Task: estimate the r2SCAN+U shifted to the HSE06 gap result for BaMn(BO3)2 [R-3, #148].
Answer: direct absorption edge (α = 1 μm⁻¹) 3.54 eV, calculated E_onset − E_g 0.12 eV, direct absorption edge (α = 10 μm⁻¹) 3.58 eV, direct absorption coefficient at 589 nm 0.00 per μm and maximum theoretical PV efficiency for a 0.5-micrometer-thick absorber (direct absorption only) 1.1 %